WCoCu4 (F-43m) by MACE-MPA-0 (machine-learned potential) → conventional cell volume 286.6 Å³, number of atoms in the cell 24, volume per atom 11.94 Å³
Rh2Tc3MoSi6 (P3) by DFT (r2SCAN) → conventional cell volume 323.3 Å³, number of atoms in the cell 24
SnCuRu2 (Pbcm) by DFT (r2SCAN) → conventional cell volume (16 atoms) 237.8 Å³
RhMn2Ti3 (P4/mmm) by DFT (r2SCAN) → conventional cell volume (6 atoms) 82.02 Å³
IrCu (Cmmm) by TPSS → conventional cell volume 53.81 Å³, number of formula units Z 2
GeGaBiSe (P3m1) by MACE-MPA-0+D3(BJ) (machine-learned potential) → conventional cell volume 112.0 Å³, number of formula units Z 1
SnCa3Cl8 (R-3m) by r2SCAN+rVV10 → conventional cell volume (hexagonal axes, 36 atoms) 998.6 Å³
In5GaP4Bi2 (P3m1) by DFT-PBEsol → conventional cell volume 338.6 Å³, number of atoms in the cell 12